r²SCAN predicts that 3C-germanium carbide has a unit cell volume (Z = 4) of 95.28 Å³.

GGA-PBEsol predicts that AuAs (P2_1/m, monoclinic) has a volume of the conventional unit cell (4 atoms) of 74.17 Å³.

SevenNet-l3i5 (machine-learned potential) gives chalcopyrite cadmium germanium phosphide (I-42d, tetragonal) a unit-cell volume of 370.8 Å³, a number of formula units Z of 4 and a volume per atom of 23.17 Å³.

WC predicts that LiCuPt2 (Pmmm, orthorhombic) has a conventional cell volume of 53.51 Å³ and a number of atoms in the cell of 4.

BLYP gives TiNiCoTa (F-43m, cubic) a unit cell volume of 231.2 Å³ and a number of atoms in the cell of 16.

PET-OMAD-S (machine-learned potential) predicts that Al2In (I4/mmm, tetragonal) has a volume of the conventional unit cell (Z = 2) of 116.2 Å³.

r²SCAN gives wurtzite-derived WZn3N4 a volume of the conventional unit cell (16 atoms) of 195.4 Å³.

GGA-PBEsol predicts that HfCoNiSi3 (R3m) has a cell volume V (hexagonal axes) of 259.1 Å³ and a number of formula units Z of 3.

r2SCAN+rVV10 gives Tl2RbF3 (Pmc2_1, orthorhombic) a cell volume V of 249.8 Å³ and a number of formula units Z of 2.

r²SCAN gives Ge2As2S7 (P-1) a unit cell volume (22 atoms) of 623.9 Å³.

PET-OMat-S (machine-learned potential) gives Al2Co (Fm-3m, cubic) a unit cell volume (Z = 4) of 181.2 Å³.

r2SCAN+rVV10 predicts that tungsten ditelluride (Pnnm, orthorhombic) has a unit cell volume (Z = 2) of 142.6 Å³ and a volume per atom of 23.76 Å³.

HSE gives AlZnAsS (R3m, rhombohedral) a cell volume V (hexagonal axes) of 258.0 Å³, a number of formula units Z of 3 and a volume per atom of 21.50 Å³.

r²SCAN gives Pb5Se3Te2 (R3m) a cell volume (hexagonal axes) of 1232 Å³ and a number of formula units Z of 3.

r2SCAN+rVV10 predicts that FeRbTe2 (C2/c, monoclinic) has a volume of the conventional unit cell of 556.5 Å³, a number of atoms in the cell of 16 and a volume per atom of 34.78 Å³.

rVV10 predicts that SnSiGe2 (P3m1, trigonal) has a volume of the conventional unit cell of 106.5 Å³, a number of formula units Z of 1 and a volume per atom of 26.62 Å³.

DFT-LDA predicts that ScTaO4 (I-4m2) has a cell volume (Z = 2) of 153.9 Å³.

HSE gives θ-alumina (C2/m, monoclinic) a unit-cell volume (Z = 4) of 186.8 Å³ and a volume per atom of 9.340 Å³.

vdW-DF3-opt2 predicts that K2NiF4-type strontium orthotitanate has a conventional cell volume of 189.6 Å³ and a number of atoms in the cell of 14.

r2SCAN+U predicts that manganese(II) oxide (Amm2, orthorhombic) has a unit cell volume of 367.9 Å³, a number of formula units Z of 14 and a volume per atom of 13.14 Å³.

r²SCAN gives AlInYN3 (Cm, monoclinic) a cell volume (Z = 4) of 344.4 Å³.

MACE-MPA-0 (machine-learned potential) gives InIr2Ti2 (P4/mbm, tetragonal) a unit-cell volume (10 atoms) of 166.1 Å³ and a volume per atom of 16.61 Å³.

MACE-MPA-0+D3(BJ) (machine-learned potential) predicts that berlinite AlPO4 (P3121) has a unit cell volume of 233.1 Å³ and a number of formula units Z of 3.

r²SCAN predicts that HgMg4Te5 (R-3m, rhombohedral) has a cell volume (hexagonal axes) of 805.8 Å³, a number of formula units Z of 3 and a volume per atom of 26.86 Å³.